When Pt2HfGe (space group P63/mmc) is calculated with r2SCAN, the conventional cell volume (Z = 2) is 136.9 Å³.